Calculated properties

Q: What does LAK give for B2 ScIr (Pm-3m)?
A: The magnetic moment per atom is 0.00 μ_B/atom.

Q: What does DFT (r2SCAN) give for Cr1 Ge1 Li1 O4 (P4_122)?
A: The magnetic moment per atom is 0.00 μ_B/atom.

Task: estimate the DFT (r2SCAN) result for Ni9CuAl2 (P4/mmm).
Answer: magnetic moment per atom 0.32 μ_B/atom

Task: estimate the DFT (r2SCAN) result for Al1 Fe3 Zr2 (R-3m).
Answer: magnetic moment per atom 0.00 μ_B/atom

Task: estimate the DFT (r2SCAN) result for As2 Co1 Cr1 (P-3m1).
Answer: magnetic moment per atom 0.82 μ_B/atom

Q: What does DFT-PBEsol give for Mn2AuCuN (P4/mmm)?
A: The magnetic moment per atom is 0.00 μ_B/atom.

Q: What does DFT (r2SCAN) give for Co1 Ge1 Rh1 Zn1 (F-43m)?
A: The magnetic moment per atom is 0.00 μ_B/atom.

Q: What does DFT (r2SCAN) give for C2 Fe14 Ga3 Tb2 (C2/m) (remark: 4f moments left out)?
A: The magnetic moment per atom is 1.62 μ_B/atom.

Task: estimate the r2SCAN+U result for potassium nickel phosphate (R-3).
Answer: magnetic moment per atom 0.00 μ_B/atom

Q: What does DFT (r2SCAN) give for F6 La1 Np1 (Imm2)?
A: The magnetic moment per atom is 0.50 μ_B/atom.

Task: estimate the r2SCAN+rVV10 result for As1 F1 Zr1 (P2_13).
Answer: magnetic moment per atom 0.00 μ_B/atom

Task: estimate the BLYP result for Co1 Mo6 Rh1 (Pm-3).
Answer: magnetic moment per atom 0.20 μ_B/atom